In2Se3-tet on MgPSe3 was studied in r2SCAN+rVV10 with HSE06 band edges, where its barrier height for electrons going from MgPSe3 to In2Se3-tet equals -0.433 eV.

GeH on antimonene was studied in r2SCAN+rVV10 with HSE06 band edges, where its barrier height for electrons going from antimonene to GeH equals 0.240 eV.